Simulation summary

Task: estimate the r2SCAN+rVV10 result for hexagonal HfBeAs (space group P-6m2).
Answer: ωp,a 6.44 eV, plasma frequency ωp along b 6.44 eV, ωp,c 8.02 eV and plasma frequency maximized over polarization directions 8.02 eV